Calculated properties

Compound & Symmetry & System & Functional & Remark & Result & lab value \\
\hline
Y2ScRu5B2 & P4/mbm, #127 & - & r2SCAN & - & average Bader charge of Y 1.61 e; average Bader charge of Sc 1.44 e; average Bader charge of Ru -0.80 e; average Bader charge of B -0.34 e & - \\
Rb2Na2SeTe & P4mm & - & WC & - & average volume per atom 33.5 Å3/atom & - \\
K2PbCr2O8 & R-3m & - & r2SCAN & - & me* 2.00 m_0 & - \\
Sr2GaGeAs & P2_1/m, #11 & - & r²SCAN+rVV10 & - & volume-normalised absorption cross-section of a small spherical particle in water over 400–700 nm 13 μm²/μm³; volume-normalised absorption cross-section of a small spherical particle in water over 700–1350 nm 3.5 μm²/μm³ & - \\
Y2Cr4Co3C3 & C2/c, #15 & - & r2SCAN & - & Vzz(Y) 5.23 ×10²¹ V/m²; asymmetry parameter of the electric field gradient at Y 0.34 & - \\
CuAu5 & P4/mmm, #123 & - & r2SCAN & - & unscreened Drude ħω_p 8.80 eV; minimum unscreened ħω_p over polarizations 8.52 eV; plasmonic quality factor −ε1/ε2 at 633 nm 2.0; solar absorptance of an opaque sample 21 %; visible transmittance T_vis at a film thickness of 10 nm 50 %; spectral width of the hyperbolic regime 0.00 eV & - \\
a-(Al2O3)0.446(B2O3)0.207(SiO2)0.264(SrO)0.083 & - & - & r²SCAN+rVV10 & a learned potential made the glass & dielectric constant (electronic part) 2.53; static dielectric constant 6.67 & - \\
Mg2Rh5GeB2 & P4/mbm & electrons & r²SCAN + SOC & The undoped crystal's own electrons and holes change the coefficient by 10 μV/K or more up to 10²¹ per cm³ at 300 K, up to 10²¹ at 600 K and up to 10²¹ at 900 K, and the second set's often at heavier doping and lower temperature too. Those values, of which some even have their sign reversed, hang on the overlap, and on giving electrons and holes the same relaxation time. r2SCAN can close a real gap & S (600 K, doping 1e+18 cm⁻³) 26 μV/K; S (600 K, doping 1e+19 cm⁻³) 26 μV/K; S (600 K, doping 1e+20 cm⁻³) 25 μV/K; S (600 K, doping 1e+21 cm⁻³) 13 μV/K & - \\
HgCd2S3 & Cc, #9 & La_Hg defect & HSE06 & further charges may be stable & E(+/0) - E_VBM 1.51 eV; E_CBM - E(+/0) 0.01 eV & - \\
GdI3 & C2/m, #12 & - & r²SCAN+rVV10 & - & Vzz(Gd) -0.21 ×10²¹ V/m²; asymmetry parameter of the electric field gradient at Gd 0.33; unsigned quadrupole coupling constant (QCC) of Gd 6.49 MHz; highest pure quadrupole resonance frequency of gadolinium 3.30 MHz & - \\
PbAs2O4 & P2_1/c, #14 & - & r2SCAN & - & me* 0.94 m_0 & - \\
ZnMoO4 & P2/c, #13 & - & r2SCAN & - & static relative permittivity 19.8 & ZnMoO4 (P-1): static permittivity 8.67 (ceramic, microwave frequency) \\
Ti3TaPd2 & P4/mmm, #123 & - & r2SCAN & - & density of states at the Fermi energy 0.96 per eV per atom & - \\
TmNi2B2C & I4/mmm & - & LAK & - & longitudinal wave velocity vl 6.09 km s⁻¹; vT 3.23 km s⁻¹; Debye characteristic temperature 480 K & TmNi2B2C (phase not stated): Debye temperature 320 K (1.5 to 400 K, calorimetric, specific heat) \\
PbCrPa2O8 & Cmmm, #65 & - & r2SCAN & - & enthalpy of formation -2.85 eV atom⁻¹ & - \\
Cu2CdSiTeS3 (230) & Pmn2_1, #31 & - & r2SCAN & - & E_surf 0.32 J m-2 & - \\
Ag2LuGaSe4 & I-4, #82 & - & PET-MAD-S 1.6 (machine-learned potential) & - & average volume per atom 26.9 Å3/atom & - \\
Ba2PdPt4Ge3 & P-4m2, #115 & - & r2SCAN & - & volume-normalised absorption cross-section of a small spherical particle in water over 400–700 nm 24 μm²/μm³; volume-normalised absorption cross-section of a small spherical particle in water over 700–1350 nm 7.0 μm²/μm³ & - \\
Fe5Pb & Cmmm, #65 & - & PET-OMat-S (machine-learned potential) & - & lowest Γ-point phonon frequency excluding acoustic modes (imaginary reported as negative) 68.64 cm⁻¹ & - \\
Cs6Ag2O & P6_3mc, #186 & - & r2SCAN & - & avg. Bader vol. (Cs) 48.5 Å3; avg. Bader vol. (Ag) 68.8 Å3; avg. Bader vol. (O) 18.6 Å3 & - \\
Hf4CoNiP2 & Pm, #6 & - & r2SCAN & - & density of states at the Fermi energy 0.52 per eV per atom & - \\
MgCoRh2 & P4/mmm, #123 & - & r²SCAN + SOC & - & Co orbital magnetic moment (spin quantization axis along c) 0.066 μB; μ_orb of Co (spins ∥ [110]) 0.068 μB & - \\
CaBiF5 & P21/c & - & r2SCAN & - & unsigned quadrupole coupling constant (QCC) of Bi 216 MHz; highest pure quadrupole resonance frequency of bismuth 35.6 MHz & - \\
BaTaNbSe4 & Pbcm, #57 & - & HSE06 & - & enthalpy of formation -1.37 eV atom⁻¹ & - \\